crystal; symmetry; system; theory; conduction band minimum below the vacuum level [eV]
CrO₅Se; P-1; (100) facet, top layer a half-occupied layer of O, then Se, O, a half-occupied layer of O and O, from the bulk band edges; hybrid DFT (HSE06); 8.49
Ti₂YO₅; Pmmn; (021) facet, top layer O (out of TiO), then O, Ti (out of TiO) and O, from the bulk band edges; DFT (r2SCAN); 4.62
ZnSr₂O₃; Pnma; (100) facet, top layer Sr, then O, from the bulk band edges; hybrid DFT (HSE06); 0.55
MgFeC₂O₆; P-1; (011) facet, top layer 2 O, then MgFeC₂O₂, from the bulk band edges; r²SCAN+U; 2.61
YFBr₂; P6₃/mmc; freestanding sheet, 2 layers; rev-vdW-DF2; 3.77
GaCuTeS; Cc; (110) facet, top layer Cu, then Te, from the bulk band edges; DFT (r2SCAN); 4.04
Rb2Pt(CN)4; Imma; (100) surface, ending in half a plane of Rb over N, from the bulk band edges; hybrid DFT (HSE06); 1.93
GaCd₂AgSe₄; I-42m; (110) facet, top layer Se, then 2 Cd, from the bulk band edges; hybrid DFT (HSE06); 4.72